DFT results

- chromium disulfide (space group R3m, rhombohedral), T = 600 K: r²SCAN+rVV10 κL ∥ a (within one 100 nm grain) 21 W/m-K, lattice thermal conductivity along the b axis within a single 100 nm grain 21 W/m-K, lattice thermal conductivity κL of an individual 100 nm crystallite along the c axis 0.85 W/m-K
- Li2CaAg2P2 (space group R-3m, rhombohedral): DFT (PBEsol) ΔEf -0.65 eV per atom